formula; space group; functional; result
LaGaSe2; P21/m; r²SCAN+rVV10; "number of electrons in occupied 5d states per La atom 1.9; number of electrons in occupied 4f states per La atom 0.2; occupied La 4f band center relative to the valence band maximum -1.88 eV; number of electrons in occupied 4s states per Ga atom 1.4; occupied Ga 4s band center relative to the valence band maximum -4.98 eV; number of electrons in occupied 4p states per Ga atom 1.5"
BaCu₃Zn; P2₁/m; r2SCAN meta-GGA; "number of electrons in occupied 5p states per Ba atom 6.0; occupied Ba 5p band centre relative to EF -13.97 eV; number of electrons in occupied 3d states per Cu atom 9.8; occupied Cu 3d band centre relative to EF -2.96 eV; number of electrons in occupied 3d states per Zn atom 10; occupied Zn 3d band centre relative to EF -7.35 eV"